First-principles data

Na3MnIn3Br8 [R-3m]
functional: r2SCAN+U+rVV10
electron density of states mass: 0.60 m_e
effective density of conduction states at 300 K: 1.2e+19 per cm³
distance to the next conduction band of its spin: 0.34 eV
hole mass: 0.79 m_e
hole density of states mass: 1.3 m_e
effective density of valence states at 300 K: 3.9e+19 per cm³

C$_{16}$H$_{18}$N$_{4}$O$_{2}$ [P-1]
functional: r2SCAN with spin–orbit coupling
valence spin splitting: 0.00 meV
valence spin splitting coefficient α: 0.00 eV Å
conduction spin splitting: 0.00 meV
conduction spin splitting coefficient α: 0.00 eV Å

Ba$_{4}$C$_{2}$CuLiO$_{10}$ [I-42m], under uniaxial strain of -0.75% in the [100] direction
functional: PBEsol
lowest optical phonon at the zone centre (negative if imaginary): 54.51 cm⁻¹

C$_{7}$H$_{15}$NaO$_{7}$Te [P2$_{1}$]
functional: r2SCAN+rVV10
elastic constant (C44): 12.1 GPa
elastic constant (C55): 8.5 GPa
elastic constant (C66): 11.2 GPa
elastic constant (C15): -1.2 GPa
elastic constant (C25): 2.3 GPa
elastic constant (C35): -0.7 GPa

P-3m1 La2O3(0001) on R-3m Bi2Te3(0001)
functional: r2SCAN+rVV10
work of separation: 0.288 J/m²
shortest distance across: 3.24 Å
interface dipole: -0.0169 eV

lutetium pyrogermanate [P-1], Lu vacancy defect, Wyckoff 2i, x = 0.23, y = 0.45, z = 0.24, growth conditions giving the defect its lowest formation energy
functional: r2SCAN with HSE06 band edges
remark: further charges may be stable
formation energy with Fermi level at valence band top (charge +3): 3.25 eV
formation energy with Fermi level at valence band top (charge +2): 3.49 eV
formation energy with Fermi level at valence band top (charge +1): 4.20 eV
formation energy with Fermi level at valence band top (charge 0): 5.34 eV
formation energy with Fermi level at valence band top (charge -1): 6.68 eV
formation energy with Fermi level at valence band top (charge -2): 8.01 eV

RbSe$_{3}$Ti [P-1]
functional: r2SCAN+rVV10
electron mass (at 8° from a): 0.78 m_e
electron mass (at 10° from the normal to the ab plane): 1.8 m_e
electron mass (at 8° from the normal to the ac plane): 20 m_e

AlAu$_{2}$ [Pnma]
functional: OFR2
remark: doubtful: it includes the strain energy of another functional's geometry
formation energy: -0.3 eV per atom
experiment: AlAu2 (γ): formation enthalpy = -104.7 kJ/mol